First-principles data

At the r2SCAN+U level, tetragonal BaMn₂CmO₅ [P4/mmm, tetragonal] shows a total magnetization of 6.96 μB per formula unit, a magnetic polarization J of 0.67 T and a DOS spin polarization at EF of 6 %.

At the r2SCAN level, GdCmZr2O7 [Imma] shows a total magnetization of 0.00 μB per formula unit.

At the r2SCAN level, tetragonal Na₅Cm₄Si₄O₁₇ [I4̄, tetragonal] shows a total magnetization of 27 μB per formula unit and a magnetic polarization J of 0.83 T.

At the r2SCAN+rVV10 level, CmHBr2 [P63/mmc] shows a total magnetization of 0.00 μB per formula unit.

According to r2SCAN+U, monoclinic Ba₂NpCmO₆ [C2/m, monoclinic] has a total magnetization of 9 μB per formula unit and a magnetic polarization J of 0.62 T.

According to r2SCAN, orthorhombic SrScCmO₄ [Cmc2₁, orthorhombic] has a total magnetization of 0.00 μB per formula unit.